Calculated properties

Within HSE06 hybrid DFT, triclinic BiLi3O3 in P-1, #2 is found to have a calculated minimum vertical gap between the valence and conduction bands of 3.52 eV, a calculated energy gap including spin-orbit interaction of 3.40 eV and a calculated minimum vertical band gap in the presence of SOC of 3.49 eV.
Within r²SCAN+rVV10 shifted to the HSE06 gap, C9H10ClFO2S in P-1 is found to have a static index of refraction (electronic only) of 1.73, a high-frequency relative permittivity of 2.98, a 589 nm refractive index of 1.76, an optical anisotropy Δn in the long-wavelength limit of 0.282, a double refraction for 589 nm light of 0.312 and a constringence of 31.
monoclinic Sr6As3N in P21/c, #14 was studied in r²SCAN+rVV10, where its formation energy per atom equals -1.18 eV per atom.
Within r2SCAN meta-GGA, rhombohedral V6SnO12 in R-3, #148 is found to have a modulus of elasticity in shear of 66 GPa and an E-modulus of 179 GPa.
orthorhombic SnMgCa in Pnma, #62 was studied in r²SCAN + spin-orbit coupling (remark: The undoped crystal's own electrons and holes change the coefficient by 10 μV/K or more up to 10²⁰ per cm³ at 300 K, up to 10²⁰ at 600 K and up to 10²⁰ at 900 K, and the second set's often at heavier doping and lower temperature too. Those values, of which some even have their sign reversed, hang on the overlap, and on giving electrons and holes the same relaxation time. r2SCAN can close a real gap. HSE06 gives these bands no gap), where its σcc/τ at zero doping and T = 300 K equals 7.6 ×10¹⁸ per Ω m s, its σcc/τ at zero doping and T = 600 K equals 11 ×10¹⁸ per Ω m s and its σcc/τ at zero doping and T = 900 K equals 15 ×10¹⁸ per Ω m s.
monoclinic ordered AuIn0.5Ga0.5 in C2/m, #12 was studied in r2SCAN meta-GGA, where its gallium 4s occupation number per atom equals 1.5, its normalized first moment of the occupied Ga 4s projected density of states about EF equals -6.00 eV, its gallium 4p occupation number per atom equals 2.0 and its normalized first moment of the occupied Ga 4p projected density of states about EF equals -4.05 eV.
Within MACE-MPA-0 (machine-learned potential), monoclinic Ga3In2As4P in Cm, #8 is found to have a polycrystalline longitudinal elastic wave velocity vl of 4.369 km s⁻¹, an aggregate shear-wave velocity VS of 2.341 km s⁻¹ and a θD^el of 264.6 K.
BaYCo2O5 in P1 was studied in HSE06 hybrid DFT, where its calculated band gap Eg equals 0.00 eV.